DFT results

Calculations on Fe₅CaO₇ in Cmcm, orthorhombic with r²SCAN+U yield a bulk-to-shear modulus ratio of 2.48, a longitudinal acoustic velocity of 6.88 km/s, a vt of 3.52 km/s, a mean sound speed of 3.94 km/s, a Debye temp. of 532 K and a minimum lattice contribution to the thermal conductivity of 1.6 W m⁻¹ K⁻¹.